Computed values

Mo (space group Im-3m, cubic)
functional: DFT (PBE)
unit-cell volume: 31.53 Å³
number of atoms in the cell: 2

Ta2Rh4Zn3 (space group C2/m, monoclinic)
functional: DFT (r2SCAN)
cell volume (18 atoms): 260.5 Å³

Sr2LaNbO6 (space group R-3, rhombohedral)
functional: r²SCAN+D3(BJ)
unit cell volume (hexagonal axes, 30 atoms): 452.9 Å³

Ni2PCl (space group P3m1, trigonal)
functional: PET-OMat-S (machine-learned potential)
conventional cell volume (Z = 1): 63.51 Å³

AlGaP2 (space group P3m1, trigonal)
functional: r²SCAN+D3(BJ)-ATM
cell volume V: 80.87 Å³
number of formula units Z: 1

Ir2PdZnB2 (space group Cc, monoclinic)
functional: PET-MAD-S 1.6 (machine-learned potential)
volume of the conventional unit cell: 295.3 Å³
number of formula units Z: 4
volume per atom: 12.30 Å³

Li2MoO4 (space group C2/c, monoclinic)
functional: DFT (r2SCAN)
unit cell volume: 279.7 Å³
number of formula units Z: 4

Rb2Ga2As2O (space group C2/m, monoclinic)
functional: MACE-MPA-0+D3(BJ) (machine-learned potential)
unit cell volume: 333.6 Å³
number of formula units Z: 2

Li (space group I4/mmm, tetragonal)
functional: DFT (PBEsol)
remark: doubtful
cell volume V: 40.09 Å³
number of atoms in the cell: 2

Zr3Si3N8 (space group Pm, monoclinic)
functional: DFT (PBEsol)
unit-cell volume (14 atoms): 190.0 Å³

Zr2Ti2Se5S3 (space group Cm, monoclinic)
functional: rev-vdW-DF2
unit cell volume (24 atoms): 541.1 Å³

SnPb4Ge5 (space group I-4)
functional: PET-OMAD-S (machine-learned potential)
unit cell volume (20 atoms): 620.8 Å³

apatite-type Ba5Re3O15I
functional: r²SCAN+rVV10
unit cell volume: 823.2 Å³
number of atoms in the cell: 48

La2AgGa4Al3 (space group P-4m2)
functional: DFT (r2SCAN)
cell volume V (Z = 1): 205.8 Å³
volume per atom: 20.58 Å³

La5CuCd2 (space group I4/mcm, tetragonal)
functional: DFT (PBEsol)
unit cell volume (32 atoms): 921.0 Å³

Ga6Sb3SeS2 (space group C2/m, monoclinic)
functional: DFT (r2SCAN)
unit cell volume (24 atoms): 509.1 Å³

Zr2Al (space group I4/mcm, tetragonal)
functional: DFT (r2SCAN)
unit-cell volume (12 atoms): 252.3 Å³

Zr2Ni4AlSb (space group P-3m1)
functional: DFT (r2SCAN)
cell volume (Z = 1): 121.4 Å³
volume per atom: 15.18 Å³

LiSe (space group P63/mmc, hexagonal)
functional: hybrid DFT (HSE06)
unit cell volume (8 atoms): 154.2 Å³

CoPt2Ni (space group Pmmm, orthorhombic)
functional: EAM (force field)
volume of the unit cell: 51.01 Å³
number of formula units Z: 1

CdHgZnSe3 (space group P3m1, trigonal)
functional: DFT (LDA)
unit cell volume (6 atoms): 153.0 Å³

Pb4SnSe3Te2 (space group R3m, rhombohedral)
functional: DFT (PBEsol)
cell volume V (hexagonal axes): 896.9 Å³
number of atoms in the cell: 30
volume per atom: 29.90 Å³

Fe6ZnGa (space group P2/m, monoclinic)
functional: MACE-MPA-0 (machine-learned potential)
unit cell volume (8 atoms): 99.59 Å³

Sc2GaAlN4 (space group R3m, rhombohedral)
functional: DFT (LDA)
unit cell volume (hexagonal axes, 24 atoms): 235.0 Å³